DFT results

Calculations on the La-Co-In compound La5CoIn2 [#55] with DFT-r2SCAN yield a N(EF) of 0.88 per eV per atom.

With DFT-r2SCAN, we obtain for HfCoRuGa [F-43m] a N(EF) of 0.077 per eV per atom.

Calculations on B2C2La [#140] with DFT-r2SCAN yield a N(EF) of 0.16 per eV per atom.

With DFT-r2SCAN, we obtain for ordered Ta0.5Nb0.5 [#65] a N(EF) of 1.34 per eV per atom.

Calculations on the Y-Sc-Ni-Zn compound YScNiZn [#216] with DFT-r2SCAN yield a N(EF) of 0.59 per eV per atom.

With DFT-r2SCAN, we obtain for the Cr-Ni-Pd compound CrNi5Pd2 [#139] a N(EF) of 1.02 per eV per atom.

Calculations on PdAuGe2 [P21/m] with DFT-r2SCAN yield a N(EF) of 0.29 per eV per atom.

Calculations on Ca2CuAu [Amm2] with DFT-r2SCAN yield a N(EF) of 0.55 per eV per atom.

With DFT-r2SCAN, we obtain for ErIr2Si2 (erbium iridium silicide) [#139] a N(EF) of 0.35 per eV per atom.

With DFT-r2SCAN, we obtain for the Ni-In compound NiIn2 [#70] a N(EF) of 0.36 per eV per atom.

Calculations on the Ba-Zn-In compound Ba2Zn5In3 [#115] with DFT-r2SCAN yield a N(EF) of 0.47 per eV per atom.

With DFT-r2SCAN, we obtain for Sc2OsPt [Fm-3m] a N(EF) of 0.21 per eV per atom.

With DFT-r2SCAN, we obtain for ScPd2Cu3 [C2/c] a N(EF) of 0.38 per eV per atom.

With r2SCAN+rVV10, we obtain for YScSb2 (yttrium scandium antimonide) [#123] a N(EF) of 0.13 per eV per atom.

With DFT-r2SCAN, we obtain for the Y-Ga-Al compound Y2Ga8Al [#123] a N(EF) of 0.35 per eV per atom.

With r2SCAN+rVV10, we obtain for the La-Mg-Ru compound La2MgRu [#63] a N(EF) of 0.72 per eV per atom.